CaAl4Si2O12H2 in Cc, monoclinic by hybrid DFT (HSE06) → calculated min. direct gap 6.73 eV, calculated band gap in the presence of spin-orbit coupling 6.60 eV
VAuRb2Se4 in Fddd, orthorhombic by r²SCAN+rVV10 → calculated min. direct gap 1.25 eV, calculated band gap in the presence of spin-orbit coupling 1.11 eV
C9H10ClFO2S in P-1, triclinic by hybrid DFT (HSE06) → calculated min. direct gap 4.97 eV, calculated band gap in the presence of spin-orbit coupling 4.91 eV
Pd2SrF11 in I4/mcm, tetragonal by hybrid DFT (HSE06) → calculated min. direct gap 0.21 eV
ZB indium(III) arsenide by DFT (r2SCAN) → calculated min. direct gap 0.06 eV [experimental value: band gap = 0.35 eV (zincblende, 300 K)]
KNaIrF6 in P312 by hybrid DFT (HSE06) → calculated min. direct gap 2.19 eV
trivanadium heptoxide in C2/c, monoclinic by r²SCAN+U → calculated min. direct gap 0.87 eV
CoVP2O8 in P21/m, monoclinic by hybrid DFT (HSE06) → calculated min. direct gap 2.36 eV
HfMgTeO6 in P-31c, trigonal by hybrid DFT (HSE06) → calculated min. direct gap 4.74 eV, calculated band gap in the presence of spin-orbit coupling 4.74 eV, calculated lowest direct energy gap with spin–orbit effects 4.74 eV
Bi2BaO6 in P-31m, trigonal by hybrid DFT (HSE06) → calculated min. direct gap 2.99 eV, D_calc 6.94 g/cm^3, energy relative to competing phases -11 meV atom⁻¹ [experimental value: optical gap = 2.6 eV (diffuse reflectance)]
CrCuSrTe3 in P21/m, monoclinic by hybrid DFT (HSE06) → calculated min. direct gap 0.54 eV
TbBa2SbO6 in Fm-3m, cubic by hybrid DFT (HSE06) (remark: 4f levels left out) → calculated min. direct gap 5.66 eV, calculated band gap in the presence of spin-orbit coupling 5.65 eV, calculated lowest direct energy gap with spin–orbit effects 5.65 eV
lithium trihydrogen selenite in Pc, monoclinic, on the r2SCAN structure by HISS → calculated min. direct gap 6.70 eV [experimental value: optical gap = 4.9 eV (single crystal, 298 K, approximate value, optical absorption edge)]
SrBiCuOSe2 in P21/m by DFT (r2SCAN) → calculated min. direct gap 1.36 eV, calculated band gap in the presence of spin-orbit coupling 0.84 eV
PuHgCuO5 in C2/c, monoclinic by r²SCAN+U → calculated min. direct gap 0.65 eV, calculated band gap in the presence of spin-orbit coupling 0.44 eV
Sn2Cu3Si3P6 in I-43m, cubic by HSEsol → calculated min. direct gap 0.48 eV, D_calc 4.71 g/cm^3, energy relative to competing phases 47 meV atom⁻¹